First-principles data

Task: estimate the PET-MAD-S 1.6 (machine-learned potential) result for the (101) surface of Nb5W4Al (P4/mmm, no. 123) (6.4-Å-thick slab).
Answer: surface energy γ 3.03 J m⁻²

Q: What does r²SCAN + spin-orbit coupling give for Ca3GaN3 (P63/m, no. 176) (remark: The undoped crystal's own electrons and holes change the coefficient by 10 μV/K or more up to 10¹⁸ per cm³ at 900 K, and the second set's often at heavier doping and lower temperature too. Those values hang on the gap, and on giving electrons and holes the same relaxation time. r2SCAN usually makes a gap too narrow. HSE06 gives these bands a gap of 1.86 eV)?
A: The relaxation-time-normalized electrical conductivity of the undoped crystal at 900 K is 0.0041 ×10¹⁸ per Ω m s.

Q: What does HSE06 + spin-orbit coupling give for CB electrons in BaZnOTe (P63mc, no. 186)?
A: The absolute Seebeck coefficient S(T = 900 K) at doping level N = 1e+18 cm⁻³ is -584 uV/K, the absolute Seebeck coefficient S(T = 900 K) at doping level N = 1e+19 cm⁻³ is -392 uV/K, the absolute Seebeck coefficient S(T = 900 K) at doping level N = 1e+20 cm⁻³ is -230 uV/K and the absolute Seebeck coefficient S(T = 900 K) at doping level N = 1e+21 cm⁻³ is -95 uV/K.

Task: estimate the DFT-r2SCAN result for BaIrIn (P21/c, no. 14).
Answer: Ba 5d PDOS at EF (states/eV/Ba atom) 0.29, Ir 5d PDOS at EF (states/eV/Ir atom) 0.40, In 5s PDOS at EF (states/eV/In atom) 0.034 and In 5p PDOS at EF (states/eV/In atom) 0.46

Task: estimate the DFT-HSE06 result for CsK3Te2 (P-4m2) (on the lattice of CsK3Se2).
Answer: calculated lowest direct bandgap 3.166 eV

Q: What does DFT-r2SCAN give for CsNaMg2SbAs (Imm2, no. 44)?
A: The V/N is 32.1 Å³ per atom.

Q: What does DFT-r2SCAN give for Na3MoO3F3 (R3, no. 146)?
A: The lowest Γ-point phonon frequency excluding acoustic modes (imaginary reported as negative) is 129.8 cm-1, the ε∞ (isotropic average) is 2.444, the n_avg (long-wavelength limit, mean over directions) is 1.563 and the ne − no is -0.091.

Q: What does DFT-PBEsol give for Mg2Cd3S5 (I-4m2, no. 119) (lattice fixed to that of Mg2Cd3Se5)?
A: The bulk modulus K is 31 GPa.

Task: estimate the DFT-r2SCAN result for the (100) surface of infinite-layer CaCuO2 (top layer CaO, then CuO).
Answer: work function φ 3.23 eV

Task: estimate the r²SCAN+rVV10 result for Hg5Te4Se (R3m, no. 160).
Answer: imaginary part of the interband dielectric function at 3 eV 7.4 and imaginary part of the interband dielectric function at 5 eV 7.1

Q: What does HSE06 + spin-orbit coupling give for copper germanium sulfide (Imm2, no. 44)?
A: The ni at 600 K is 1.4e+17 per cm³ and the ni at 900 K is 2.4e+18 per cm³.

Task: estimate the DFT-r2SCAN result for Ni7Sn2GeAs2 (I4/mmm, no. 139).
Answer: imaginary part of the interband dielectric function at 3 eV 11 and imaginary part of the interband dielectric function at 5 eV 7.0